Computed values

With r2SCAN shifted to the HSE06 gap, we obtain for CaSiF6 [Fm-3m] a direct optical absorption onset E_onset at 10 μm⁻¹ of 11.01 eV, an α_direct at λ = 589 nm of 0.00 per μm and a photovoltaic efficiency limit of a 0.5 μm film from direct optical transitions of 0.0 %.
Calculations on NiHfTe2 [Cmce] with r2SCAN+rVV10 yield a volume-specific absorption cross-section σ_abs/V of a small sphere in H₂O (400–700 nm) of 12 μm²/μm³ and a volume-specific absorption cross-section σ_abs/V of a small sphere in H₂O (700–1350 nm) of 5.3 μm²/μm³.
Calculations on BaCu2Ga2Al [Cmcm] with DFT (r2SCAN) yield a nearest-neighbour bond length d(Cu–Ga) of 2.50 Å, a nearest-neighbour bond length d(Cu–Al) of 2.57 Å and a nearest-neighbour bond length d(Ba–Ga) of 3.39 Å.
Calculations on rutile TiO2 [P42/mnm] with HSE06+D3 yield a theoretical Eg (direct) of 3.47 eV, a crystallographic density Dx of 4.38 g/cm3 and an energy above the convex hull of competing phases of 6 meV/atom. In experiments on it, the smallest direct gap is 3.2 eV (rutile) and the density is 4.2 g/cm³ (rutile, specific gravity).